Simulation summary

r2SCAN run on Bi [Fm-3m] finished: cell volume = 125.2 Å³, number of atoms in the cell = 4
PBE run on hexagonal intermetallic LiCd2 [P6/mmm, No. 191] finished: cell volume V = 63.07 Å³, number of formula units Z = 1
RPBE run on LiAsO3 [R-3c] finished: volume of the conventional unit cell (hexagonal axes) = 392.6 Å³, number of formula units Z = 6, volume per atom = 13.09 Å³
r2SCAN run on orthorhombic H2HgSnO4 [Pmc21, No. 26] finished: cell volume V (16 atoms) = 177.4 Å³, volume per atom = 11.09 Å³
MACE-MPA-0 (machine-learned potential) run on tetragonal intermetallic Fe2PtNi9 [P4/mmm, No. 123] finished: unit cell volume (12 atoms) = 138.4 Å³
PBE+D3(BJ) run on hexagonal TaWS2Se2 [P-6m2, No. 187] finished: volume of the unit cell (6 atoms) = 115.9 Å³
PW91 run on titanium mononitride (TiN) finished: conventional cell volume = 76.60 Å³, number of formula units Z = 4
PBE run on orthorhombic barium mercury selenide BaHgSe2 [Pmc21, No. 26] finished: unit-cell volume (Z = 4) = 517.9 Å³